{"formula": "Bi2FeGaO6", "sg": "R3", "xc": "r2SCAN+U, with HSE06's ε∞", "g33,max [mV m/N]": 132.4, "max. k_t² [%]": 38.9, "maximum thickness-shear mode (TSM) coupling k² [%]": 66.8, "(e31,f²/ε)_max [GPa]": 73.2}